{"compound": "AgNi2Co", "space_group": "R-3m", "method": "HSE06", "remark": "doubtful: the cell isn't fully relaxed", "unit cell volume (hexagonal axes) [Å³]": 162.6, "number of formula units Z": 3}
{"compound": "In2AuKSeS3", "space_group": "P3m1", "method": "r²SCAN+rVV10", "unit cell volume (8 atoms) [Å³]": 194.7}